| Formula | Space group | Functional | Result |
|---|---|---|---|
| orthorhombic Al₃Ca₄Sn | Pmm2 | r2SCAN meta-GGA | ε2^inter(0.5 eV) 17; ε2^inter(0.75 eV) 14; ε2^inter(1 eV) 21; ε2^inter(1.25 eV) 24; ε2^inter(1.5 eV) 16; ε2^inter(2 eV) 16 |
| Ta3WIr4 | Pmmm | r2SCAN meta-GGA | ε2^inter(3 eV) 25; ε2^inter(5 eV) 14 |
| orthorhombic trimanganese carbide | Cmcm | r2SCAN meta-GGA | ε2^inter(3 eV) 19; ε2^inter(5 eV) 9.9 |
| rhombohedral SbSe₈Zr₃ | R3̄m | r²SCAN+rVV10 | ε2^inter(0.5 eV) 1.0; ε2^inter(0.75 eV) 1.8; ε2^inter(1 eV) 2.3; ε2^inter(1.25 eV) 3.8; ε2^inter(1.5 eV) 6.2; ε2^inter(2 eV) 11 |
| orthorhombic Cd₃Tb | Cmcm | r2SCAN meta-GGA | ε2^inter(3 eV) 12; ε2^inter(5 eV) 6.1 |
| rhombohedral Ag₂Ca₄Sn | R3̄m | r2SCAN meta-GGA | ε2^inter(3 eV) 5.3; ε2^inter(5 eV) 4.3 |
| hexagonal CSeV₂ | P6₃/mmc | r2SCAN meta-GGA | ε2^inter(0.5 eV) 97; ε2^inter(0.75 eV) 65; ε2^inter(1 eV) 46; ε2^inter(1.25 eV) 29; ε2^inter(1.5 eV) 23; ε2^inter(2 eV) 12 |
| monoclinic Ca₄Ga₂Sn₅ | P2/m | r2SCAN meta-GGA | ε2^inter(3 eV) 12; ε2^inter(5 eV) 6.1 |
| Ba2AgAs3 | Fmmm | r²SCAN+rVV10 | ε2^inter(3 eV) 11; ε2^inter(5 eV) 6.5 |
| cubic Cl₆Rb₂Rh | Fm3̄m | r²SCAN+rVV10 | ε2^inter(0.5 eV) 0.05; ε2^inter(0.75 eV) 0.12; ε2^inter(1 eV) 0.35; ε2^inter(1.25 eV) 0.57; ε2^inter(1.5 eV) 0.58; ε2^inter(2 eV) 0.03 |
| orthorhombic Ga₂PdTb | Cmcm | r2SCAN meta-GGA | ε2^inter(0.5 eV) 32; ε2^inter(0.75 eV) 28; ε2^inter(1 eV) 34; ε2^inter(1.25 eV) 31; ε2^inter(1.5 eV) 24; ε2^inter(2 eV) 17 |
| Zr4ZnSi | P4/mcc | r2SCAN meta-GGA | ε2^inter(3 eV) 13; ε2^inter(5 eV) 8.1 |
| hexagonal AgCaCu | P6̄m2 | r2SCAN meta-GGA | ε2^inter(0.5 eV) 26; ε2^inter(0.75 eV) 5.8; ε2^inter(1 eV) 3.6; ε2^inter(1.25 eV) 23; ε2^inter(1.5 eV) 16; ε2^inter(2 eV) 8.8 |
| NbCuGe2 | P4/nmm | r2SCAN meta-GGA | ε2^inter(3 eV) 19; ε2^inter(5 eV) 16 |
| tetragonal BaBiSnZn₂ | P4/nmm | r²SCAN+rVV10 | ε2^inter(0.5 eV) 23; ε2^inter(0.75 eV) 20; ε2^inter(1 eV) 18; ε2^inter(1.25 eV) 12; ε2^inter(1.5 eV) 13; ε2^inter(2 eV) 27 |
| Co2PdTe6 | P-31m | r²SCAN+rVV10 | ε2^inter(3 eV) 11; ε2^inter(5 eV) 5.1 |
| hexagonal AlBi₂Hf₆ | P6̄2m | r2SCAN meta-GGA | ε2^inter(3 eV) 15; ε2^inter(5 eV) 10 |
| orthorhombic PtSc₄Zn₃ | Pmmm | r2SCAN meta-GGA | ε2^inter(0.5 eV) 70; ε2^inter(0.75 eV) 30; ε2^inter(1 eV) 18; ε2^inter(1.25 eV) 17; ε2^inter(1.5 eV) 19; ε2^inter(2 eV) 15 |
| cubic MgRhSc₂ | Fm3̄m | r2SCAN meta-GGA | ε2^inter(0.5 eV) 40; ε2^inter(0.75 eV) 36; ε2^inter(1 eV) 21; ε2^inter(1.25 eV) 16; ε2^inter(1.5 eV) 10; ε2^inter(2 eV) 10 |
| tetragonal Al₂Pt₃Zn | P4/mmm | r2SCAN meta-GGA | ε2^inter(0.5 eV) 38; ε2^inter(0.75 eV) 19; ε2^inter(1 eV) 15; ε2^inter(1.25 eV) 12; ε2^inter(1.5 eV) 9.2; ε2^inter(2 eV) 8.5 |
| rhombohedral MgPd₄ScSn₂ | R3̄m | r2SCAN meta-GGA | ε2^inter(0.5 eV) 42; ε2^inter(0.75 eV) 21; ε2^inter(1 eV) 14; ε2^inter(1.25 eV) 11; ε2^inter(1.5 eV) 9.4; ε2^inter(2 eV) 12 |
| monoclinic Cu₄Sc₂Zn₃ | C2/m | r2SCAN meta-GGA | ε2^inter(0.5 eV) 85; ε2^inter(0.75 eV) 53; ε2^inter(1 eV) 33; ε2^inter(1.25 eV) 28; ε2^inter(1.5 eV) 21; ε2^inter(2 eV) 12 |
| orthorhombic Ga₄IrRu₃ | Pmmm | r2SCAN meta-GGA | ε2^inter(3 eV) 12; ε2^inter(5 eV) 6.2 |
| Ta2BeP | P21/m | r2SCAN meta-GGA | ε2^inter(0.5 eV) 64; ε2^inter(0.75 eV) 32; ε2^inter(1 eV) 28; ε2^inter(1.25 eV) 28; ε2^inter(1.5 eV) 22; ε2^inter(2 eV) 20 |